crystal	symmetry	theory	remark	result
Hf2Sn3S4Se6	P3m1	HSE06+D3(BJ)	-	unit cell volume 348.1 Å³; number of formula units Z 1; volume per atom 23.21 Å³
LiCuO	I4/mmm	r2SCAN+rVV10	-	volume of the conventional unit cell 265.9 Å³; number of atoms in the cell 24
SrCuSeF	P4/nmm	DFT-LDA	-	unit cell volume 135.0 Å³; number of formula units Z 2; volume per atom 16.87 Å³
CsCl-type ScAu	-	revPBE	-	unit-cell volume (Z = 1) 40.34 Å³
Ru4HfSi3	Im-3m	GGA-PBEsol	-	volume of the unit cell 212.8 Å³; number of formula units Z 2
TlAlW2O8	P-3m1	AM05	-	cell volume V (12 atoms) 203.7 Å³
ScZr14Ta	Amm2	r²SCAN	-	volume of the unit cell (32 atoms) 739.2 Å³; volume per atom 23.10 Å³
TiVGe4	F222	SevenNet-l3i5 (machine-learned potential)	-	unit cell volume 372.5 Å³; number of formula units Z 4
TaHg5	P4/mmm	SevenNet-l3i5 (machine-learned potential)	doubtful: it relaxed to a cell whose proportions differ from the given one's by over 8%	unit-cell volume (6 atoms) 145.6 Å³; volume per atom 24.27 Å³
LiRhSi2	P4/nmm	HSE	-	unit cell volume (8 atoms) 114.5 Å³
Pb5Ge3O11	P3	optB88-vdW	-	unit cell volume 992.4 Å³; number of atoms in the cell 57
ZrPt4Pd	Cmcm	EAM (force field)	-	unit cell volume (Z = 4) 395.0 Å³
Te-I	-	PET-MAD-S 1.6 (machine-learned potential)	-	unit-cell volume (3 atoms) 109.6 Å³
MgCu4P2	P42/mnm	r2SCAN+D3(BJ)	-	cell volume V (14 atoms) 185.0 Å³; volume per atom 13.21 Å³
NiGe2	Fm-3m	GGA-PBEsol	-	unit cell volume 182.0 Å³; number of formula units Z 4
Pr5Si2O8(SeO3)3F	P-1	r²SCAN	-	unit cell volume (Z = 2) 789.0 Å³
ZrTiSi2	P21/m	PET-MAD-S 1.6 (machine-learned potential)	-	unit cell volume (8 atoms) 130.6 Å³; volume per atom 16.33 Å³
AlTaO4	Cmcm	r²SCAN	-	unit cell volume 283.2 Å³; number of atoms in the cell 24
AlSBr	C2/m	PET-OMat-S+D3(BJ) (machine-learned potential)	-	unit cell volume 305.3 Å³; number of atoms in the cell 12; volume per atom 25.44 Å³
Ta2Rh5Sn	P4/mmm	GGA-PBE	-	conventional cell volume (8 atoms) 125.0 Å³
Mn2ReCdGe2	Cccm	r²SCAN	-	unit cell volume (24 atoms) 427.5 Å³
SrLa2O4	Pnma	r²SCAN	-	conventional cell volume 466.8 Å³; number of formula units Z 4; volume per atom 16.67 Å³
ZrTi3S8	P-4m2	GFN1-xTB (tight binding)	doubtful: it relaxed to a cell whose proportions differ from the given one's by over 8%	conventional cell volume 251.3 Å³; number of formula units Z 1; volume per atom 20.94 Å³
olivine-type Mg2SnSe4	-	HSE	-	cell volume (Z = 4) 709.2 Å³